hexagonal Mo3Ru2Ni [P-6m2] by HSE06 (remark: doubtful: the reference from which the result counts may be unsound) → formation enthalpy 0.19 eV/atom
orthorhombic Ba2Np2O7 [Imma] by r2SCAN+U → E_hull 15 meV atom⁻¹, mass density 7.59 g cm⁻³
orthorhombic BaCuPuS3 [Cmcm] by r2SCAN → saturation magnetization 0.40 T
2H-tungsten(IV) sulfide [P63/mmc], aluminum interstitial defect (Al_i) by r2SCAN+rVV10 with HSE06 band edges (remark: further charges may be stable) → no-phonon line energy for electron trapping by the defect in charge state +2 1.18 eV, Franck–Condon shift for electron capture at charge +2 0.02 eV, peak emission energy Eem for electron capture at charge +2 (if radiative) 1.15 eV, luminescence band width at 300 K for capture of an electron by the defect with charge +2 0.08 eV
Ti2Cu3 [P4/nmm], +1.12% shear strain between [100] and [001] by r2SCAN → electronic density of states near the Fermi level (within about 0.2 eV) 0.341 states/eV per atom, spin polarisation of the electronic states near the Fermi level -1.50 %, maximum atom-resolved spin moment 0.360 Bohr magnetons, ΔE vs. the undeformed cell 0.465 meV atom⁻¹, shear component of the stress tensor 0.959 GPa
monoclinic Rh4Ge3P [Pm] by r2SCAN (remark: metallic, and in good metals electrons carry most of the heat) → ratio of bulk to shear moduli (K/G) 2.20, longitudinal elastic wave velocity (vl) 5.59 km s⁻¹, shear wave velocity 2.98 km s⁻¹, mean sound velocity vm 3.32 km s⁻¹, θ_Debye 403 K, minimum lattice thermal conductivity κ_min 1.1 W/(m K)
tetragonal NbMoWAl [P4/mmm], SL with (m, n) = (1, 1) by r2SCAN+SOC → formation enthalpy -0.01 eV/atom
monoclinic Ni3GaAs3 [Cm] by r2SCAN+rVV10 → formation enthalpy -0.26 eV/atom